DFT results

At the r2SCAN+D3(BJ) level, HfSbTe4 (C2) shows a volume of the unit cell of 1541 Å³ and a number of atoms in the cell of 48. According to DFT-PBE, V3Ni2Ge3 (Cmcm) has a volume of the unit cell (Z = 4) of 439.0 Å³. At the r2SCAN+rVV10 level, TiAsTe4 (C2/m) shows a volume of the unit cell (12 atoms) of 336.6 Å³ and a volume per atom of 28.05 Å³. According to r2SCAN+rVV10, C5H7N5O6 (P-1) has a volume of the unit cell (46 atoms) of 399.7 Å³. According to r2SCAN+SOC, LaZr3 (P4/mmm) has a volume of the unit cell (Z = 1) of 104.6 Å³. At the DFT-PBE level, WSe3 (P4/nmm) (remark: doubtful: it relaxed to a cell whose proportions differ from the given one's by over 8%) shows a volume of the unit cell (8 atoms) of 306.0 Å³. According to MACE-MPA-0+D3(BJ) (machine-learned potential), InGa2As3 (C222) has a volume of the unit cell (24 atoms) of 596.1 Å³. At the DFT-r2SCAN level, ordered Cs1.5Rb1.5Au2I (C2/m) shows a volume of the unit cell (24 atoms) of 1166 Å³. At the DFT-r2SCAN level, La3Ni2Sn7 (Cmmm) shows a volume of the unit cell (24 atoms) of 595.1 Å³. According to DFT-PBEsol, Ca4GeTeSe4 (I4/m) has a volume of the unit cell (Z = 2) of 515.4 Å³. According to DFT-r2SCAN, AlGaSSe2 (P43) has a volume of the unit cell of 549.0 Å³, a number of atoms in the cell of 20 and a volume per atom of 27.45 Å³. According to DFT-PBEsol, O3-NaTiO2 has a volume of the unit cell (hexagonal axes, Z = 3) of 124.6 Å³ and a volume per atom of 10.38 Å³. At the DFT-PBEsol level, shandite Ni3Sn2S2 shows a volume of the unit cell (hexagonal axes, Z = 3) of 331.9 Å³ and a volume per atom of 15.81 Å³. According to MACE-MPA-0 (machine-learned potential), La2LuY3Bi6 (C2/m) has a volume of the unit cell (Z = 2) of 798.1 Å³. According to PET-OMAD-S (machine-learned potential), ordered Sr0.5Ca0.5O (P4/mmm) has a volume of the unit cell (4 atoms) of 61.19 Å³. According to SevenNet-0+D3(BJ) (machine-learned potential), wurtzite AlN (P63mc) has a volume of the unit cell (4 atoms) of 41.58 Å³. At the DFT-r2SCAN level, SrRuIrSn2 (P4/nmm) shows a volume of the unit cell (10 atoms) of 224.1 Å³. At the MACE-MPA-0+D3(BJ) (machine-learned potential) level, ordered In0.5Ga0.5AlO3 (R3) shows a volume of the unit cell (hexagonal axes, 30 atoms) of 296.0 Å³ and a volume per atom of 9.867 Å³. At the r2SCAN+U level, V2OF3 (P21) shows a volume of the unit cell (12 atoms) of 139.6 Å³. At the PET-OMat-S (machine-learned potential) level, SrTeSe2 (P4mm) shows a volume of the unit cell (Z = 1) of 120.0 Å³. According to DFT-PBE, TaMoN2 (P-3m1) has a volume of the unit cell of 41.96 Å³ and a number of formula units Z of 1. At the DFT-r2SCAN level, HgTaPd (P4/nmm) shows a volume of the unit cell of 110.3 Å³ and a number of formula units Z of 2. At the DFT-PBEsol level, LaPt4Zn2Al (R-3m) shows a volume of the unit cell (hexagonal axes) of 410.3 Å³, a number of formula units Z of 3 and a volume per atom of 17.10 Å³. According to PET-OMat-S+D3(BJ) (machine-learned potential), ZrSn3SSe7 (P3m1) has a volume of the unit cell of 300.1 Å³, a number of atoms in the cell of 12 and a volume per atom of 25.01 Å³.